Calculated properties

Ba2OI2 [Ibam], at 300 K; r²SCAN+rVV10; κph 1.0 W/m·K; lattice thermal conductivity κ_pure of isotopically pure material 1.0 W/m·K; polycrystalline lattice thermal conductivity (100 nm grain size) 0.85 W/m·K; thermal diffusivity due to phonons 0.89 mm²/s; volumetric heat capacity at constant volume 1.12 MJ/(m³ K); anharmonic linewidth/frequency (heat-capacity-weighted, %) 3.4
Ga8As7P [F-43m], at 300 K; DFT (r2SCAN); κph 35 W/m·K; lattice thermal conductivity κ_pure of isotopically pure material 35 W/m·K; polycrystalline lattice thermal conductivity (100 nm grain size) 12 W/m·K; thermal diffusivity due to phonons 20 mm²/s; volumetric heat capacity at constant volume 1.71 MJ/(m³ K); anharmonic linewidth/frequency (heat-capacity-weighted, %) 0.53
CoInTeO6 [P312], evaluated at temperature T = 600 K; r²SCAN+U; κ_lat (a axis) 9.7 W/m·K; b-axis lattice thermal conductivity 9.7 W/m·K; κL along c 7.8 W/m·K
Lu(OH)2Cl [P2_1/m], evaluated at temperature T = 300 K; r²SCAN+rVV10; κph 5.5 W/m·K; lattice thermal conductivity κ_pure of isotopically pure material 5.6 W/m·K; polycrystalline lattice thermal conductivity (100 nm grain size) 3.9 W/m·K; thermal diffusivity due to phonons 2.3 mm²/s; volumetric heat capacity at constant volume 2.42 MJ/(m³ K)
Nd2MgSnO6 [P2_1/c], evaluated at temperature T = 600 K; DFT (r2SCAN); κph 2.6 W/m·K; lattice thermal conductivity κ_pure of isotopically pure material 2.6 W/m·K; polycrystalline lattice thermal conductivity (100 nm grain size) 2.1 W/m·K; thermal diffusivity due to phonons 0.86 mm²/s; volumetric heat capacity at constant volume 3.07 MJ/(m³ K); anharmonic linewidth/frequency (heat-capacity-weighted, %) 5.1
Mg4Nb2O9 [P-3c1], evaluated at temperature T = 300 K; DFT (r2SCAN); κ_lat (a axis) 7.4 W/m·K; b-axis lattice thermal conductivity 7.4 W/m·K; κL along c 7.9 W/m·K
orthorhombic barium germanate, evaluated at temperature T = 300 K; DFT (r2SCAN); κ_lat (a axis) 2.0 W/m·K; b-axis lattice thermal conductivity 1.4 W/m·K; κL along c 1.1 W/m·K
Ta2RuPtSn2 [I-42d], evaluated at temperature T = 600 K; DFT (r2SCAN); κph 6.0 W/m·K; lattice thermal conductivity κ_pure of isotopically pure material 6.0 W/m·K; polycrystalline lattice thermal conductivity (100 nm grain size) 3.9 W/m·K; thermal diffusivity due to phonons 2.9 mm²/s; volumetric heat capacity at constant volume 2.06 MJ/(m³ K); anharmonic linewidth/frequency (heat-capacity-weighted, %) 1.0